Computed values

r2SCAN meta-GGA run on monoclinic MoAl3 [C2/m] finished: Drude plasma energy ħΩ_p = 0.43 eV, v_F,rms = 2.26 ×10⁵ m/s, ρλ = 691 ×10⁻¹⁶ Ω m², min. plasma freq. = 0.30 eV, maximum plasma energy ħω_p = 0.51 eV, figure of merit ρλ along the optimal transport axis = 561 ×10⁻¹⁶ Ω m²
r2SCAN meta-GGA run on cubic Nb9Mo7 [Pm-3m] finished: ħω_p (intraband, unscreened) = 7.94 eV, lowest-energy plasmon = 10.98 eV, localised surface plasmon Q factor (−ε_1/ε_2) for 633 nm light = 0.15, solar absorptance of an opaque sample = 31 %, T_lum (film thickness 10 nm) = 19 %, average interband ε₂ between 800 and 2500 nm = 31
DFT-LDA run on cubic KNaLiRhH6 [F-43m] finished: theoretical E_gap = 2.65 eV
HSE06 hybrid DFT run on monoclinic La3O3(PO4) [C2/m] finished: theoretical E_gap = 5.57 eV
DD-RSH-CAM run on tetragonal MgBeSi2P4 [I-4], P vacancy defect (remark: further charges may be stable) finished: transition level ε(+1/+3) measured from the VBM = 0.13 eV, transition level ε(+1/+3) measured down from the CBM = 1.96 eV, transition level ε(0/+1) measured from the VBM = 0.96 eV, transition level ε(0/+1) measured down from the CBM = 1.13 eV, transition level ε(-1/0) measured from the VBM = 1.45 eV, transition level ε(-1/0) measured down from the CBM = 0.64 eV
HSE06 with r2SCAN's spin-orbit shift run on 2D heterostructure WSeTe/MoTeSe finished: theoretical bandgap of MoTeSe = 1.59 eV, theoretical bandgap of WSeTe = 1.49 eV
phonons at Γ and the response to a field (r2SCAN) run on rhombohedral Ba4ZrO6 [R-3c] finished: zero-frequency dielectric constant ε(0) given to AMSET = 26.0, ħω_po = 54 meV
r2SCAN with HSE06 band edges run on tetragonal BaZnPF [P4/nmm], C at the P position (remark: further charges may be stable) finished: transition level ε(-1/0) measured from the VBM = 0.65 eV, transition level ε(-1/0) measured down from the CBM = 0.58 eV
r2SCAN shifted to the HSE06 gap with spin–orbit coupling run on rhombohedral TlLaI [R-3m] finished: refractive index in the long-wavelength limit = 3.55, optical permittivity ε_opt = 12.6, n(589 nm) = 3.54, long-wavelength birefringence = 0.439, birefringence at 589 nm = 0.276, direct absorption onset at α = 1 μm⁻¹ = 0.99 eV
r2SCAN meta-GGA run on ScRh2Sn [I4/mmm] finished: volume = 16.4 A^3/atom
SevenNet-l3i5 (machine-learned potential) run on rhombohedral Sc2ZnGeO6 [R3] finished: frequency of the lowest Γ-point optical mode (negative values denote imaginary frequencies) = 63.36 1/cm
r2SCAN+U run on monoclinic Ca2MnTiO6 [P21/c] finished: antiferromagnetic transition temperature = 9.5 K, mean-field critical temperature = 21 K, Curie–Weiss temperature = -58 K, width of the magnon spectrum = 6.9 meV, maximum magnon velocity v_max = 3.9 km/s
r2SCAN+rVV10 run on tetragonal Cs4H2S [I-42d] finished: electron density-of-states effective mass = 1.5 m_e, conduction-band effective DOS at 300 K = 4.5e+19 cm^-3, energy separation between the two lowest conduction bands = 0.40 eV, hole mass = 2.6 m_e, hole DOS mass m_dh = 2.2 m_e, valence band effective density of states N_v at 300 K = 8.4e+19 cm^-3
r2SCAN+rVV10 run on monoclinic Y5GaSe5 [C2/m] finished: elastic constant C11 = 114 GPa, elastic constant C12 = 21.3 GPa, elastic constant C13 = 36.2 GPa, elastic constant C22 = 170 GPa, elastic constant C23 = 20.9 GPa, elastic constant C33 = 123 GPa
DFT (PBEsol) run on tetragonal YbRh2Ge2 [P4/nmm] finished: crystal density = 10.08 g/cm^3, decomposition energy ΔE_d (compound minus competing phases) = 64 meV per atom, D(E_F) = 0.75 per eV per atom
r2SCAN meta-GGA run on orthorhombic BaAg6O4 [Pnna], temperature: 300 K finished: cubic anharmonicity of the forces at classical thermal amplitudes as a percentage of the harmonic term = 26, percentage of the inverse lifetime of heat-carrying phonons due to four-phonon collisions = 23, coherences' conductivity κ_C as a percentage of total lattice thermal conductivity = 57
r2SCAN+rVV10 run on orthorhombic SrAl2Te2Se2 [Cccm] finished: convex hull distance ΔE_hull = 27 meV per atom, cohesive energy E_c = 4.04 eV per atom, crystal density = 4.37 g/cm^3, spin-orbit-corrected formation energy per atom = -1.200 eV per atom
HSE06 hybrid DFT run on triclinic C14H14CdN2O5 [P-1] finished: theoretical minimum direct band gap = 4.50 eV, theoretical fundamental gap including spin–orbit effects = 4.48 eV
r2SCAN meta-GGA run on CaNi2Ir3 [P6/mmm] finished: 400–700 nm absorption cross section per volume of a sphere in water in the small-particle limit = 9.8 μm²/μm³, 700–1350 nm absorption cross section per volume of a sphere in water in the small-particle limit = 3.3 μm²/μm³
r2SCAN+rVV10 shifted to the HSE06 gap run on monoclinic MnTiSe3 [P21/m] finished: theoretical optical absorption onset relative to E_g = 0.20 eV, direct absorption onset at α = 10 μm⁻¹ = 1.67 eV, 589 nm absorption coefficient due to k-conserving transitions = 31 per μm, ideal PCE at 0.5 μm absorber thickness (direct transitions only) = 27.0 %
Boltzmann equation in r2SCAN run on zircon-type YVO4, temperature: 300 finished: average κ_L at 300 K (BTE, r2SCAN) = 9.27 W/(m·K), smallest eigenvalue of the κ_L tensor at 300 K (r2SCAN-BTE) = 8.13 W/(m·K), κ_L,max/κ_L,min at 300 K (r2SCAN, BTE) = 1.42, average phonon linewidth-to-frequency ratio at 300 K from the Boltzmann transport equation with r2SCAN = 1.88 %, off-diagonal share of the lattice thermal conductivity at 300 K from r2SCAN Boltzmann transport = 4.95 % [lab value: thermal conductivity 9.6 W/(m K) (zircon, single crystal, along a, 300 K, undoped)]
HSE06 hybrid DFT run on monoclinic InGaZnO4 [P2/m], Al at the Zn position adjacent to a Ga vacancy defect, ordered alloy phase (remark: Al_Zn–v_Ga(-2) can rearrange into a lower defect; Al_Zn–v_Ga can rearrange into a lower defect; the host may rearrange around v_Ga(0); v_Ga can rearrange into a lower defect) finished: E_b (energy cost of separating the pair) for E_F = E_v + E_g/2 = 0.95 eV
r2SCAN meta-GGA run on tetragonal TaFePt6 [P4/mmm] finished: cohesive energy per atom with spin-orbit coupling (SOC) = 5.91 eV per atom
r2SCAN meta-GGA run on trigonal TiVGaC [P-3m1] finished: theoretical E_gap = 0.00 eV